DFT results

Within r2SCAN+U, Ni2InO4 [Fd-3m, no. 227] is found to have a mean atoms-in-molecules (AIM) basin volume for Ni of 8.2 Å3, a mean atoms-in-molecules (AIM) basin volume for In of 14.3 Å3 and a mean atoms-in-molecules (AIM) basin volume for O of 11.7 Å3.
Within r2SCAN meta-GGA, BaGa3Al4 [P4/mmm, no. 123] is found to have a mean atoms-in-molecules (AIM) basin volume for Ba of 25.8 Å3, a mean atoms-in-molecules (AIM) basin volume for Ga of 27.3 Å3 and a mean atoms-in-molecules (AIM) basin volume for Al of 15.1 Å3.
ScTi2Se4 [C2/m, no. 12] was studied in r2SCAN meta-GGA, where its mean atoms-in-molecules (AIM) basin volume for Sc equals 10.8 Å3, its mean atoms-in-molecules (AIM) basin volume for Ti equals 10.9 Å3 and its mean atoms-in-molecules (AIM) basin volume for Se equals 29.3 Å3.
Hf4SnC3 [P63/mmc, no. 194] was studied in r2SCAN meta-GGA, where its mean atoms-in-molecules (AIM) basin volume for Hf equals 12.4 Å3, its mean atoms-in-molecules (AIM) basin volume for Sn equals 27.5 Å3 and its mean atoms-in-molecules (AIM) basin volume for C equals 14.1 Å3.
Within r2SCAN meta-GGA, BaPdO2 [Cmcm, no. 63] is found to have a mean atoms-in-molecules (AIM) basin volume for Ba of 26.0 Å3, a mean atoms-in-molecules (AIM) basin volume for Pd of 20.8 Å3 and a mean atoms-in-molecules (AIM) basin volume for O of 14.6 Å3.
Li3LuBr6 [C2] was studied in r2SCAN+rVV10, where its mean atoms-in-molecules (AIM) basin volume for Li equals 3.9 Å3, its mean atoms-in-molecules (AIM) basin volume for Lu equals 13.8 Å3 and its mean atoms-in-molecules (AIM) basin volume for Br equals 37.4 Å3.
Within r2SCAN meta-GGA, Na2CeNpS4 [P2/m, no. 10] is found to have a mean atoms-in-molecules (AIM) basin volume for Na of 9.7 Å3, a mean atoms-in-molecules (AIM) basin volume for Ce of 20.3 Å3, a mean atoms-in-molecules (AIM) basin volume for Np of 21.1 Å3 and a mean atoms-in-molecules (AIM) basin volume for S of 33.8 Å3.
Ba5Ru3O12 [Pnma] was studied in r2SCAN meta-GGA, where its mean atoms-in-molecules (AIM) basin volume for Ba equals 23.8 Å3, its mean atoms-in-molecules (AIM) basin volume for Ru equals 9.9 Å3 and its mean atoms-in-molecules (AIM) basin volume for O equals 13.9 Å3.
Within r2SCAN+rVV10, RbSe6 [C2/c, no. 15] is found to have a mean atoms-in-molecules (AIM) basin volume for Rb of 25.4 Å3 and a mean atoms-in-molecules (AIM) basin volume for Se of 29.2 Å3.
Within r2SCAN meta-GGA, Gd2Si2O7 [P41212] is found to have a mean atoms-in-molecules (AIM) basin volume for Gd of 14.2 Å3, a mean atoms-in-molecules (AIM) basin volume for Si of 2.9 Å3 and a mean atoms-in-molecules (AIM) basin volume for O of 14.9 Å3.
Within r2SCAN meta-GGA, SrSbF7 [P-1] is found to have a mean atoms-in-molecules (AIM) basin volume for Sr of 17.1 Å3, a mean atoms-in-molecules (AIM) basin volume for Sb of 8.1 Å3 and a mean atoms-in-molecules (AIM) basin volume for F of 15.4 Å3.
Cs2VOF5 [I4mm] was studied in r2SCAN meta-GGA, where its mean atoms-in-molecules (AIM) basin volume for Cs equals 35.0 Å3, its mean atoms-in-molecules (AIM) basin volume for V equals 6.0 Å3, its mean atoms-in-molecules (AIM) basin volume for O equals 16.5 Å3 and its mean atoms-in-molecules (AIM) basin volume for F equals 15.9 Å3.
Within r2SCAN meta-GGA, NbFe [Pm-3m, no. 221] is found to have a mean atoms-in-molecules (AIM) basin volume for Nb of 14.7 Å3 and a mean atoms-in-molecules (AIM) basin volume for Fe of 14.5 Å3.
Within r2SCAN+rVV10, C12H15ClFN [P21] is found to have a mean atoms-in-molecules (AIM) basin volume for C of 10.8 Å3, a mean atoms-in-molecules (AIM) basin volume for H of 5.7 Å3, a mean atoms-in-molecules (AIM) basin volume for N of 10.6 Å3, a mean atoms-in-molecules (AIM) basin volume for Cl of 34.4 Å3 and a mean atoms-in-molecules (AIM) basin volume for F of 17.8 Å3.
Fr5USe5 [C2/m, no. 12] was studied in r2SCAN+rVV10, where its mean atoms-in-molecules (AIM) basin volume for Fr equals 43.2 Å3, its mean atoms-in-molecules (AIM) basin volume for U equals 20.9 Å3 and its mean atoms-in-molecules (AIM) basin volume for Se equals 41.1 Å3.
CsNdNb2O7 [P4/mmm] was studied in r2SCAN meta-GGA, where its mean atoms-in-molecules (AIM) basin volume for Cs equals 34.2 Å3, its mean atoms-in-molecules (AIM) basin volume for Nd equals 15.9 Å3, its mean atoms-in-molecules (AIM) basin volume for Nb equals 9.2 Å3 and its mean atoms-in-molecules (AIM) basin volume for O equals 14.6 Å3.